Formula & Symmetry & Functional & Result \\
\hline
C1 Ge4 La4 N1 Sc4 & Cmmm & DFT (PBEsol) & unit cell volume (Z = 2) 612.3 Å³ \\
ScRh2Al & P63/mmc & DFT (r2SCAN) & unit cell volume (Z = 2) 129.7 Å³ \\
Li2 Nb1 O7 Sr1 Ta1 & Cmcm & DFT (PBE) & unit cell volume (48 atoms) 584.7 Å³ \\
LuIr2 & Fd-3m & r2SCAN0 & unit cell volume (24 atoms) 410.2 Å³ \\
Au2 Ir1 Y3 Zn3 & P-62m & DFT (r2SCAN) & unit cell volume (Z = 1) 181.8 Å³ \\
Hf1 Mo2 & P6$_3$/mmc & DFT (PBE) & unit cell volume (Z = 4) 217.7 Å³ \\
Cd3 S3 Te1 Zn1 & R3m & PET-MAD-S 1.6+D3(BJ) (machine-learned potential) & unit cell volume (hexagonal axes) 613.4 Å³; number of atoms in the cell 24 \\
α-HgS & - & rev-vdW-DF2 & unit cell volume 144.9 Å³; number of formula units Z 3 \\